Calculated properties

SrPd$_{2}$(100) grown on Ta$_{2}$B(001)
functional: r2SCAN+rVV10
ideal work of separation: 3.33 J m-2
shortest nearest-neighbor distance across the interface: 2.55 Å
contact potential difference (CPD): -1.18 eV

BaSnO$_{3}$(110) grown on ZnTiO$_{3}$(10$\bar{1}$4)
functional: r2SCAN+rVV10
ideal work of separation: 1.93 J m-2
shortest nearest-neighbor distance across the interface: 1.81 Å
interface dipole barrier: -0.51 eV